r2SCAN meta-GGA predicts that PtNa$_2$C$_2$ [P-3m1, trigonal] has a n(Pt 5d) per atom summed over filled states of 9.0, an occupied Pt 5d band centre relative to the VBM of -2.05 eV, a n(C 2p) per atom summed over filled states of 3.3 and an occupied C 2p band centre relative to the VBM of -4.12 eV.
r2SCAN meta-GGA gives SnTiO$_4$ [Cmmm, orthorhombic] a n(O 2p) per atom summed over filled states of 5.0 and an occupied O 2p band centre relative to the VBM of -2.65 eV.